- Cs$_2$YUSe$_4$ (P2/m): r²SCAN+rVV10 E above hull 5 meV atom⁻¹, crystal binding energy relative to isolated atoms 4.67 eV/atom, density ρ 5.71 g/cm³, formation energy per atom including spin-orbit coupling -1.816 eV/atom
- BiScSe3 (P21/m), holes: r²SCAN + spin-orbit coupling (remark: The undoped crystal's own electrons and holes change the coefficient by 10 μV/K or more up to 10¹⁸ per cm³ at 600 K and up to 10¹⁹ at 900 K, and the second set's often at heavier doping and lower temperature too. Those values hang on the gap, and on giving electrons and holes the same relaxation time. r2SCAN usually makes a gap too narrow. HSE06 gives these bands a gap of 0.84 eV) Seebeck coefficient α for a doping density of 1e+18/cm³ at room temperature 483 uV/K, Seebeck coefficient α for a doping density of 1e+19/cm³ at room temperature 285 uV/K, Seebeck coefficient α for a doping density of 1e+20/cm³ at room temperature 100 uV/K, Seebeck coefficient α for a doping density of 1e+21/cm³ at room temperature 31 uV/K
- Y$_4$CuZn$_3$ (P4/mmm): r2SCAN ⟨ε$_2$^inter⟩ (800–2500 nm) 21
- Ba$_2$CuZn (Amm2): r2SCAN heat of formation -0.07 eV/atom
- La$_8$PtAu$_2$ (C2/m): r2SCAN DOS at E$_F$ with SOC 0.84 per eV per atom
- SrAgSbS$_3$ (P2$_1$/m): r2SCAN r²SCAN energy gap without spin-orbit interaction 0.99 eV
- nickel monoaluminide (110)/diniobium carbide (0001): r²SCAN+rVV10 interface separation energy 4.29 J m⁻², work of adhesion W$_{ad}$ (at most 2γ_metal) 4.00 J m⁻², contact angle θ 0 °, equilibrium interfacial distance d$_0$ 2.19 Å
- Na$_2$HgMnI$_6$ (R3): HSE06 calculated lowest direct bandgap 2.61 eV, calculated E$_g$^SOC 2.39 eV
- BaRu$_2$Ge$_2$ (Fddd), phosphorus dissolved at low concentration: r2SCAN (remark: it replaces Ge; with a chemical potential of -1.17 eV for the replaced atom) solution enthalpy referenced to the pure solute element -2.63 eV
- K2LiSnF6 (R-3m): HSE06 calculated VBM–CBM gap 3.52 eV
- TiNi$_7$ (P$\bar{6}$m2): r2SCAN spectral reflectance R(λ) at 450 nm 60 %, spectral reflectance R(λ) at 550 nm 60 %, spectral reflectance R(λ) at 633 nm 60 %, spectral reflectance R(λ) at 650 nm 60 %
- YScIn2N4 (P4/mmm), +1.2% biaxial strain in the (001) plane: PET-OMAD-S (machine-learned potential) lowest Γ-point phonon frequency excluding acoustic modes (imaginary reported as negative) -130.1 cm-1